Crystal & Space group & System & Theory & Remark & Result \\
\hline
HgSeCl & P-1, triclinic & - & r2SCAN+rVV10 & - & electron mass within layers 0.23 m_e; electron density of states mass 0.43 m_e; effective density of conduction states at 300 K 7.2e+18 per cm³; distance to the next conduction band 1.05 eV; hole mass 0.46 m_e; hole mass within layers 0.34 m_e \\
RuNiW2 & P4/mmm, tetragonal & - & r2SCAN & - & shear modulus 132 GPa; Young's modulus 346 GPa; Poisson ratio 0.31; density 15.8 g/cm³; hydrostatic bulk modulus 305 GPa; universal anisotropy index 2.0 \\
Ni2CaSb2 & C2/m, monoclinic & - & r2SCAN & - & calculated band gap with spin-orbit coupling 0.00 eV \\
GdC2 & I4/mmm & - & r2SCAN & metallic, and in good metals electrons carry most of the heat & bulk over shear modulus 2.49; longitudinal sound speed 5.00 km/s; transverse sound speed 2.56 km/s; mean sound speed 2.87 km/s; Debye temperature 350 K; minimum lattice thermal conductivity 0.95 W/(m K) \\
Y2ZrNiCu2Al3 & Amm2 & - & r2SCAN & - & interband ε2 (3 eV) 13; interband ε2 (5 eV) 8.9 \\
Ag3Sn & Imm2 & - & r2SCAN & - & superconducting temperature at other mu star (0.10) 0.35 K; superconducting temperature at other mu star (0.16) 0.00 K \\
Ga3Ta2 & C2/m, monoclinic & - & r2SCAN & - & interband ε2 (3 eV) 18; interband ε2 (5 eV) 15 \\
Zn2Ti8C3N3 & P-3m1, trigonal & - & r2SCAN & - & bulk modulus 185 GPa \\
In3MgTl3Br8 & R-3m, rhombohedral & - & r2SCAN+rVV10 & - & mean electron mass 0.30 electron masses \\
Al3Ag2NiZr2Hf & Amm2, orthorhombic & - & r2SCAN & - & field gradient Vzz (Ag) -8.35 ×10²¹ V/m²; field gradient's asymmetry (Ag) 0.21 \\
VGdO3 & P-1, triclinic & - & r2SCAN+U & - & elastic constant (C24) -10.0 GPa; elastic constant (C25) -16.2 GPa; elastic constant (C26) 2.1 GPa; elastic constant (C34) -3.7 GPa; elastic constant (C35) -6.6 GPa; elastic constant (C36) -0.7 GPa \\
HgZn2Te3 & Cc & Te on Zn's site, site 4a at 0.0 0.42 0.0 & r2SCAN+rVV10 with HSE06 band edges & - & transition level above valence band (+2/+1) 0.14 eV; transition level below conduction band (+2/+1) 1.30 eV; transition level above valence band (+1/0) 0.48 eV; transition level below conduction band (+1/0) 0.95 eV; transition level above valence band (0/-2) 1.07 eV; transition level below conduction band (0/-2) 0.37 eV \\
NbMg2N3 & C2/c, monoclinic & Nb-on-Mg antisite defect (Nb_Mg) & HSE06 & further charges may be stable & transition level above valence band (+3/+2) 1.52 eV; transition level below conduction band (+3/+2) 0.79 eV; transition level above valence band (+2/+1) 1.86 eV; transition level below conduction band (+2/+1) 0.45 eV \\
C18H9Cl3FeI2 & P-1 & - & r2SCAN+rVV10 & - & volume 13.5 Å³ per atom \\
orthorhombic BeSiN2 & Pna2_1, orthorhombic & +1.6% (001) biaxial strain & HSE06 & - & calculated smallest direct gap 6.734 eV \\
Sc5Rh6Sn & Cmmm & - & r2SCAN & - & electrons per atom (filled shells, Sn 5p) 2.9; band centre from the Fermi level (filled shells, Sn 5p) -4.11 eV \\